According to r²SCAN+rVV10, Ag3BiTe4 (space group Pmn21) has an energy above hull of 148 meV/atom, a cohesive energy of 2.74 eV/atom, a states at Fermi level of 0.65 per eV per atom, an unenhanced Sommerfeld coefficient of 12.32 mJ/(mol K²), a density of 6.51 g/cm³ and a formation energy with spin-orbit coupling of 0.027 eV/atom.
At the r²SCAN, harmonic, at constant volume level, CrTiN2 (space group R-3m) shows a harmonic heat capacity at 298 K by r2SCAN of 73.2 J/(mol K).
According to DFT (r2SCAN), CoMn2S4 (space group C2/m) has an energy above hull of 89 meV/atom, a cohesive energy of 4.03 eV/atom, a states at Fermi level of 0.38 per eV per atom, an unenhanced Sommerfeld coefficient of 6.23 mJ/(mol K²) and a density of 4.28 g/cm³.
At the DFT (r2SCAN) level, CuZnS2 (space group R3m) shows an energy above hull of 47 meV/atom, a cohesive energy of 3.41 eV/atom, a states at Fermi level of 0.46 per eV per atom, an unenhanced Sommerfeld coefficient of 4.36 mJ/(mol K²) and a density of 4.36 g/cm³.
According to PBEsol+DMFT, Lu3RhO (space group R-3c) has an electronic heat capacity coefficient γ of 11.715 mJ/(mol K²).
According to DFT (r2SCAN), ScAgS2 (space group P-421m) has an entropy at 298.15 K of 132.92 J/(mol K).
According to r²SCAN+rVV10, Nb2CTeSe (space group P3m1) has an energy above hull of 0.0 meV/atom, a cohesive energy of 6.07 eV/atom, a states at Fermi level of 0.19 per eV per atom, an unenhanced Sommerfeld coefficient of 2.20 mJ/(mol K²), a density of 7.26 g/cm³ and a formation energy with spin-orbit coupling of -0.776 eV/atom.
According to PBEsol+DMFT, VW3Se7Te (space group P3m1) has an electronic heat capacity coefficient γ of 15.82 mJ/(mol K²).